Simulation summary

At the GGA-PBEsol level, MnZn4Ga8 (Immm) (remark: doubtful: the cell and its end members may not have kept one structure) shows an enthalpy of mixing ΔH_mix from the Im-3 end members MnGa12 and MnZn12 of 0.763 meV per atom.